First-principles data

Crystal & Space group & Method & Result \\
\hline
As$_{6}$B$_{3}$Ga$_{2}$In & P3m1, No. 156 & AM05 & volume of the conventional unit cell (12 atoms) 229.5 Å³; volume per atom 19.12 Å³ \\
tetradymite-type Sb2SeTe2 & R-3m & SevenNet-l3i5+D3(BJ) (machine-learned potential) & unit cell volume (hexagonal axes) 444.0 Å³; number of formula units Z 3; volume per atom 29.60 Å³ \\
BaCrO$_{6}$RuSr & P3m1, No. 156 & r2SCAN & conventional cell volume 376.5 Å³; number of formula units Z 3; volume per atom 12.55 Å³ \\
O$_{8}$Si$_{3}$Ti & Cmmm, No. 65 & LDA & conventional cell volume (24 atoms) 197.2 Å³; volume per atom 8.215 Å³ \\
In$_{2}$Si$_{2}$TiV$_{3}$ & P3m1, No. 156 & r2SCAN & unit cell volume 138.5 Å³; number of formula units Z 1; volume per atom 17.31 Å³ \\
rock-salt AsLa & Fm$\bar{3}$m, No. 225 & PBEsol & unit cell volume 228.4 Å³; number of formula units Z 4 \\
C$_{10}$H$_{6}$N$_{2}$O$_{4}$ & P$\bar{1}$, No. 2 & LDA & unit cell volume 402.4 Å³; number of atoms in the cell 44 \\
C$_{7}$Hf$_{6}$Ta & R$\bar{3}$m, No. 166 & r2SCAN & cell volume (hexagonal axes, Z = 3) 513.5 Å³ \\
anti-CdCl2-type Cs2O & R-3m & LDA & unit cell volume (hexagonal axes, 9 atoms) 267.8 Å³ \\
Ni$_{8}$W & I4/mmm, No. 139 & HSE12 & unit cell volume 195.1 Å³; number of atoms in the cell 18 \\
AlRu & P3m1, No. 156 & PET-OMAD-S (machine-learned potential) & volume of the conventional unit cell 56.42 Å³; number of atoms in the cell 4; volume per atom 14.10 Å³ \\
La$_{2}$PtRh$_{3}$Si$_{4}$ & P$\bar{4}$m2, No. 115 & r2SCAN & unit-cell volume (Z = 1) 176.8 Å³; volume per atom 17.68 Å³ \\
CuFe$_{4}$NiPd$_{2}$ & P4/mmm, No. 123 & PET-OMat-S (machine-learned potential) & conventional cell volume 101.6 Å³; number of formula units Z 1 \\
Al$_{4}$NiRh & Cmmm, No. 65 & PBEsol & volume of the conventional unit cell 162.7 Å³; number of formula units Z 2 \\
CoTa$_{5}$ & C2/m, No. 12 & HISS & volume of the conventional unit cell 200.3 Å³; number of atoms in the cell 12; volume per atom 16.69 Å³ \\
O$_{4}$SiZr & F$\bar{4}$3m, No. 216 & PET-MAD-S 1.6 (machine-learned potential) & unit-cell volume 556.2 Å³; number of formula units Z 4 \\
NTi$_{3}$Zn$_{2}$ & P4$_{1}$32, No. 213 & r2SCAN & unit cell volume (Z = 4) 318.0 Å³ \\
MoNb$_{14}$W & Cmmm, No. 65 & r2SCAN & unit-cell volume 566.4 Å³; number of formula units Z 2 \\
AsAuClSb & P3m1, No. 156 & PBE+D3(BJ) & unit-cell volume 273.2 Å³; number of atoms in the cell 12 \\
BiGaMg$_{2}$O$_{6}$ & R3, No. 146 & MACE-MPA-0 (machine-learned potential) & volume of the unit cell (hexagonal axes, Z = 3) 343.6 Å³ \\
Ba$_{2}$O$_{9}$SnSrTi$_{2}$ & Cmmm, No. 65 & MACE-MPA-0 (machine-learned potential) & unit cell volume (Z = 2) 398.7 Å³ \\
O$_{6}$ScTm$_{3}$ & R$\bar{3}$, No. 148 & PBE & cell volume V (hexagonal axes) 825.0 Å³; number of atoms in the cell 60 \\
Cd$_{3}$Mg$_{2}$S$_{5}$ & R3m, No. 160 & r2SCAN+rVV10 & unit-cell volume (hexagonal axes) 719.1 Å³; number of formula units Z 3 \\
MoPtSi & Cmmm, No. 65 & HSE06 & volume of the conventional unit cell (12 atoms) 173.8 Å³ \\
Ba4Au2Br & R-3m & r2SCAN+rVV10 & unit-cell volume (hexagonal axes) 888.5 Å³; number of atoms in the cell 21 \\
CuLi$_{2}$PS$_{4}$ & I$\bar{4}$, No. 82 & PBEsol & volume of the unit cell (Z = 2) 292.0 Å³ \\
AsTa & I4$_{1}$md, No. 109 & PBEsol & unit cell volume (Z = 4) 136.7 Å³ \\
Zr4TcZn3 & P4/mmm & r2SCAN & unit cell volume 146.1 Å³; number of formula units Z 1 \\
CuNi & Cmmm, No. 65 & PET-OMat-S (machine-learned potential) & cell volume V 44.99 Å³; number of atoms in the cell 4 \\
ClOV & Pmmn, No. 59 & r2SCAN+D3(BJ) & unit cell volume (6 atoms) 97.81 Å³ \\
WReS2Te2 & Pm & PBE+D3(BJ) & unit cell volume 248.4 Å³; number of atoms in the cell 12; volume per atom 20.70 Å³ \\
Cu2InBTe4 & I-4 & r2SCAN & unit cell volume (16 atoms) 413.8 Å³ \\